CaMg14NiO16 in Pmmm by r2SCAN+U => first-order pressure coefficient of the electronic gap 6.0 meV/GPa, computed volume deformation potential of the band gap a<sub>V</sub> -0.98 eV, normalized volume derivative of the magnetic moment, (V/M)(dM/dV) 0.02, bulk modulus 163 GPa
CuNaCs<sub>2</sub>F<sub>6</sub> in Fm-3m by HSE06 => computed minimum direct energy gap 4.12 eV
AlCuAg<sub>2</sub> in P4/mmm by PBEsol (remark: without LO-TO splitting) => highest Γ-point phonon frequency 256 1/cm
CdLiRbS<sub>2</sub> in P3m1 by r2SCAN => enthalpy of formation -1.22 eV/atom
UK<sub>2</sub>AsS<sub>5</sub> in Cmc2<sub>1</sub> by r2SCAN+rVV10 => ⟨q<sub>Bader</sub>⟩(K) 0.83 e, ⟨q<sub>Bader</sub>⟩(U) 2.14 e, ⟨q<sub>Bader</sub>⟩(As) 0.89 e, ⟨q<sub>Bader</sub>⟩(S) -0.94 e
AgCuCdSiSe4 in I-4 by r2SCAN => crystallographic density D<sub>x</sub> 5.45 g/cm³, E<sub>compound</sub> − E<sub>competing</sub> phases 11 meV/atom, cohesion energy 3.28 eV/atom
ZnPt<sub>2</sub>Y in R-3m by r2SCAN => occupation n_4d per Y atom 2.0, occupied Y 4d band centre relative to E<sub>F</sub> -2.88 eV, occupation n_5d per Pt atom 9.2, occupied Pt 5d band centre relative to E<sub>F</sub> -3.15 eV, occupation n_3d per Zn atom 10, occupied Zn 3d band centre relative to E<sub>F</sub> -7.31 eV
B<sub>5</sub>N<sub>2</sub>P<sub>2</sub>As in Imm2 by EV93 => computed bandgap energy 0.98 eV
Zn<sub>2</sub>NiSr<sub>2</sub> in C2/m by r2SCAN => ⟨q<sub>Bader</sub>⟩(Sr) 1.28 e, ⟨q<sub>Bader</sub>⟩(Ni) -0.96 e, ⟨q<sub>Bader</sub>⟩(Zn) -0.80 e
RhNiP in P4/nmm, isolated Si impurity by r2SCAN (remark: it replaces P) => heat of solution ΔH<sub>sol</sub> at the solubility limit -0.10 eV, solute-induced volume change 0.7 Å³ per solute atom
MoWSe<sub>4</sub> in P-6m2, molybdenum antisite on the tungsten site, growth conditions most conducive to defect formation by r2SCAN+rVV10 with HSE06 band edges => E<sub>form</sub> (E<sub>F</sub> at midgap) -0.05 eV
Al<sub>3</sub>BaSi in I4mm, using the BaGa<sub>3</sub>Si cell parameters by r2SCAN (remark: doubtful: two programs disagree under PBEsol) => out-of-plane (c-axis) ρλ product 52.13 10⁻¹⁶ Ω m²
In<sub>2</sub>GeSe<sub>4</sub>(100) in C2/m, a half-occupied layer of Ge termination above Se by r2SCAN+rVV10 => outward displacement of the outermost Ge atoms relative to the slab centre -0.35 Å
GaZnFrF<sub>6</sub> in Imma by r2SCAN => Ga-site V<sub>zz</sub> 4.84 ×10²¹ V/m², asymmetry parameter of the electric field gradient at Ga 0.05, absolute value of the nuclear quadrupole coupling constant of gallium 20.0 MHz, highest Ga NQR frequency 10.0 MHz
BeMnHfSc in F-43m by r2SCAN => net magnetic moment μ 0.59 μ_B/atom
Ca<sub>2</sub>CN<sub>2</sub>F<sub>2</sub> in P-3m1 by r2SCAN => gravimetric heat capacity at constant volume (298 K) 0.839 J/g·K
PdNi<sub>2</sub>Te<sub>3</sub> in P2<sub>1</sub>/m by r2SCAN+rVV10 => enthalpy of formation -0.22 eV/atom
Ca2TiSnSi2O10 in P-1, O vacancy, site 2i at 0.27 0.39 0.6 by r2SCAN with HSE06 band edges (remark: further charges may be stable) => (2+/0) level relative to the valence band maximum 3.60 eV, (2+/0) level's depth below the conduction band minimum 1.45 eV
SnMnTeO<sub>6</sub> in P321 by r2SCAN+U => E_above_hull 0.0 meV/atom, crystallographic density D<sub>x</sub> 6.10 g/cm³, formation energy per atom including spin-orbit coupling -1.682 eV/atom
Sr<sub>3</sub>SbBO<sub>3</sub> in P6<sub>3</sub>/mmc, antimony antisite on the oxygen site by r2SCAN with HSE06 band edges => (3+/2+) level relative to the valence band maximum 0.20 eV, (3+/2+) level's depth below the conduction band minimum 2.72 eV, (2+/+) level relative to the valence band maximum 0.64 eV, (2+/+) level's depth below the conduction band minimum 2.29 eV, (+/0) level relative to the valence band maximum 1.77 eV, donor ionization energy (+/0) 1.16 eV
Hf<sub>6</sub>C<sub>3</sub>O<sub>2</sub>N in C2/m by r2SCAN => ε<sub>2</sub>^inter(0.5 eV) 80, ε<sub>2</sub>^inter(0.75 eV) 63, ε<sub>2</sub>^inter(1 eV) 31, ε<sub>2</sub>^inter(1.25 eV) 16, ε<sub>2</sub>^inter(1.5 eV) 12, ε<sub>2</sub>^inter(2 eV) 9.7
Ga<sub>2</sub>Zn<sub>2</sub>AlBa in P-3m1, using the BaMgZn<sub>2</sub>Ga<sub>2</sub> cell parameters by r2SCAN => out-of-plane (c-axis) ρλ product 28.59 10⁻¹⁶ Ω m²
TiMn<sub>3</sub>Ca<sub>2</sub>Sr<sub>2</sub>O<sub>12</sub> in Pm by r2SCAN+U => ⟨q<sub>Bader</sub>⟩(Sr) 1.61 e, ⟨q<sub>Bader</sub>⟩(Ca) 1.62 e, ⟨q<sub>Bader</sub>⟩(Mn) 2.02 e, ⟨q<sub>Bader</sub>⟩(Ti) 2.37 e, ⟨q<sub>Bader</sub>⟩(O) -1.24 e
ZnGaAsS in R3m by HSE06 with spin–orbit coupling => undoped thermopower at 900 K with ∇T along a -304 uV/K, undoped c-axis Seebeck coefficient at 900 K -1024 uV/K